r2SCAN meta-GGA predicts that monoclinic Ba2RuO2Se2(20-1) surface (C2/m, No. 12) (Ba-terminated, with O beneath) has a Ru magnetic moment (topmost sites, within atomic spheres) of 1.12 μB.

r2SCAN+U gives trigonal CsFe3(SeO3)2F6(10-12) surface (P-3m1, No. 164) (F-terminated, with O beneath) a Fe magnetic moment (topmost sites, within atomic spheres) of 3.94 μB.

r2SCAN+U predicts that the (001) surface of FeAl2O4 (I41/amd) (ending in half a plane of Fe over 2 O) has a Fe magnetic moment (topmost sites, within atomic spheres) of 3.36 μB.

r2SCAN+U+rVV10 gives monoclinic Mn(H2PO4)2·2H2O(100) surface (P2_1/c, No. 14) (terminated by a half layer of O, with H beneath) a Mn magnetic moment (topmost sites, within atomic spheres) of 4.24 μB.

r2SCAN+rVV10 gives the (101) surface of CeTeCl (Pnma) (ending in Cl over Ce) a Ce magnetic moment (topmost sites, within atomic spheres) of 1.02 μB.

r2SCAN+U predicts that triclinic NiV2Te2O10(101) surface (P-1, No. 2) (terminated by a half layer of Te, with O beneath) has a Ni magnetic moment (topmost sites, within atomic spheres) of 1.67 μB.

r2SCAN+rVV10 predicts that tetragonal NdScSb(103) surface (I4/mmm, No. 139) (terminated by a half layer of Sc, with Sb beneath) (remark: 4f moments left out) has a Sc magnetic moment (topmost sites, within atomic spheres) of 0.50 μB.

r2SCAN meta-GGA predicts that monoclinic niobium dioxide(100) surface (P2_1/c, No. 14) (O-terminated, with Nb beneath) has a Nb magnetic moment (topmost sites, within atomic spheres) of 0.00 μB.

r2SCAN meta-GGA gives cubic CeIr2(110) surface (Fd-3m, No. 227) (terminated by a half layer of CeIr, with Ir beneath) a Ce magnetic moment (topmost sites, within atomic spheres) of 0.85 μB.

r2SCAN+U gives triclinic BaV3O8(102) surface (P-1, No. 2) (terminated by a half layer of O, with O beneath) a V magnetic moment (topmost sites, within atomic spheres) of 0.02 μB.

r2SCAN+U predicts that monoclinic FeSbO2F2(301) surface (C2/c, No. 15) (FeSbO2F2-terminated, with FeSbO2F2 beneath) has a Fe magnetic moment (topmost sites, within atomic spheres) of 3.76 μB.

r2SCAN meta-GGA gives orthorhombic MnAl6(110) surface (Cmcm, No. 63) (Al-terminated, with 2 Al beneath) a Mn magnetic moment (topmost sites, within atomic spheres) of 2.68 μB.

r2SCAN meta-GGA gives monoclinic CuZnF4(010) surface (C2/c, No. 15) (terminated by 4 F, with Zn beneath) a Cu magnetic moment (topmost sites, within atomic spheres) of 0.76 μB.

r2SCAN+U predicts that the (010) surface of SrFeF5 (P21/c) (ending in half a plane of F over F) has a Fe magnetic moment (topmost sites, within atomic spheres) of 3.93 μB.

r2SCAN meta-GGA predicts that triclinic KNaCuSi4O10(01-1) surface (P-1, No. 2) (terminated by a half layer of O, with Si, O, a half layer of O and O beneath) has a Cu magnetic moment (topmost sites, within atomic spheres) of 0.67 μB.

r2SCAN meta-GGA gives orthorhombic ZrCoSi(100) surface (Pnma, No. 62) (terminated by a half layer of Zr, with Co beneath) a Co magnetic moment (topmost sites, within atomic spheres) of 0.21 μB.